Computed values

Compound	Space group	Case	Functional	Remark	Result
double perovskite Ba2InNbO6	-	O 1s photoelectron line, reference: IrO2, in space group 136	DFT-r2SCAN	-	core-level binding energy referenced to the VBM 527.60 eV; ΔBE -2.40 eV; initial-state contribution to the core-level shift -3.66 eV; final-state contribution to the CLS 1.26 eV
C30H26N12S2	P-1, No. 2	-	r²SCAN + spin-orbit coupling	-	spin-splitting energy ΔE (VB) 0.00 meV; k-linear spin-splitting coefficient of the valence band 0.00 eV Å; spin-splitting energy ΔE (CB) 0.00 meV; k-linear conduction-band spin-splitting coefficient 0.00 eV Å
tetragonal zinc tin phosphide (101)/tetragonal zinc germanium phosphide (101) interface	-	-	DFT-HSE06	not checked against measurements	hole barrier from ZnSnP2 into ZnGeP2 0.07 eV; electron barrier from ZnGeP2 into ZnSnP2 -0.07 eV
AsBi2GaTe6	R3, No. 146	temperature: 900, bands: hse06, carriers: holes, doping: 19	strained cells' stresses (r²SCAN+rVV10)	-	longitudinal elastic constant supplied to AMSET 42 GPa
tetragonal barium ditelluride (101) on top of tetragonal bismuth oxyfluoride (001)	-	-	r²SCAN+rVV10	-	W_sep 0.496 J/m^2; d_min (film–substrate) 2.54 angstrom; interfacial dipole shift -0.0839 eV
AlAs6Ga3In2	P1, No. 1	C2 ordering, 43% unlike pairs	DFT-PBEsol	-	total-energy difference E − E(ordered C222) -1.238 meV per atom
ordered YTe0.5Se0.5	P63/mmc, No. 194	neutral Te(Se) center, 32-atom host supercell	DFT-r2SCAN	-	average outward movement of the atoms coordinating the defect site 0.151 angstrom; largest host-atom relaxation distance 0.152 angstrom
ordered Ba0.25Ca0.75S	Cmmm, No. 65	ordered P-1 structure	DFT-HSE06	-	formation energy per atom -2.24 eV per atom